Computed values

Task: estimate the r2SCAN+rVV10 result for titanium dioxide (112) [I41/amd] covered by silver tetrafluoroaurate (100).
Answer: interfacial work of separation 0.614 J m-2, closest atomic contact across the interface 2.09 Å and interfacial dipole shift -0.817 eV

Task: estimate the DFT-r2SCAN result for Hf2Mn (C2/m, no. 12).
Answer: DOS at the Fermi level 0.72 per eV per atom